Calculated properties

PBEsol+DMFT at 600 K gives BaVSi2O6 (I4/m) (double counting: following, bands: pbesol, kelvin: 600) a fractional character of one magnetic ion type at the poorer band-gap edge from DMFT of 0.00 %.
PBEsol+DMFT at 600 K predicts that Mn3Li2O7 (P-1, triclinic) has a fractional character of one magnetic ion type at the poorer band-gap edge from DMFT of 55 %.